Crystal  Symmetry  Method  Result
Pt₅Ni₄W  P4/mmm, no. 123  DFT (r2SCAN)  unit cell volume 135.6 Å³; number of formula units Z 1
GeBi₂Te₄  R3̄m, no. 166  rev-vdW-DF2  unit cell volume (hexagonal axes) 682.6 Å³; number of formula units Z 3
InGa3P2Sb2  Pm  hybrid DFT (HSE06)  unit cell volume 205.4 Å³; number of formula units Z 1; volume per atom 25.67 Å³
full-Heusler Co₂MnGe  -  MS-PBEl  unit cell volume (16 atoms) 183.1 Å³
La₃Ge₄Si₂N₁₁  P4bm, no. 100  DFT (r2SCAN)  unit cell volume 544.8 Å³; number of formula units Z 2
Cs₂SCl₄Br₂  I4/mmm, no. 139  hybrid DFT (HSE06)  unit cell volume (Z = 2) 596.3 Å³
Sn₂NaAgF₆  R3, no. 146  DFT (r2SCAN)  unit cell volume (hexagonal axes) 463.6 Å³; number of formula units Z 3
TaI₃F₆  C2, no. 5  r²SCAN+D4  unit cell volume (20 atoms) 490.0 Å³; volume per atom 24.50 Å³